Computed values

Within r2SCAN+rVV10, Rb3CeHo2S6 (C2/m) is found to have a local magnetic moment on Ce excluding the Ho 4f moments of 0.99 Bohr magnetons.